First-principles data

YAl3O6 in C2/c by DFT (r2SCAN) -> volume of the conventional unit cell 426.4 Å³, number of formula units Z 4, volume per atom 10.66 Å³
Rb$_2$ZrClI$_3$Br$_2$ in Cm by hybrid DFT (HSE06) -> volume of the conventional unit cell (18 atoms) 737.9 Å³
FeCoNi$_5$ in Imm2 by EAM (force field) -> volume of the conventional unit cell (Z = 2) 154.3 Å³, volume per atom 11.02 Å³
InGa$_2$N$_3$ in Cmc2$_1$ by HSEsol -> volume of the conventional unit cell (Z = 4) 295.2 Å³, volume per atom 12.30 Å³
Co2Ga in Cmmm by MACE-MPA-0 (machine-learned potential) -> volume of the conventional unit cell 72.66 Å³, number of atoms in the cell 6
double perovskite Cs$_2$NaInBr$_6$ by DFT (LDA) -> volume of the conventional unit cell (Z = 4) 1270 Å³
Hf$_4$TeSe$_3$ in I4mm by r2SCAN+D3(BJ) -> volume of the conventional unit cell (16 atoms) 337.5 Å³
Mn$_2$Ir$_3$Ge in P6$_3$/mmc by PET-OMat-S (machine-learned potential) (remark: not the ground state) -> volume of the conventional unit cell (12 atoms) 187.5 Å³
Li2LaBiS4 in P2/m by DFT (r2SCAN) -> volume of the conventional unit cell (8 atoms) 179.0 Å³, volume per atom 22.38 Å³
InGaAlAs$_3$ in Imm2 by DFT (PBEsol) -> volume of the conventional unit cell (Z = 2) 294.1 Å³
WCo$_4$Al$_5$ in P4/mmm by PET-OMat-S (machine-learned potential) -> volume of the conventional unit cell 123.5 Å³, number of formula units Z 1, volume per atom 12.35 Å³
ZrTiN in Pmn2$_1$ by DFT (PBE) -> volume of the conventional unit cell 85.94 Å³, number of formula units Z 2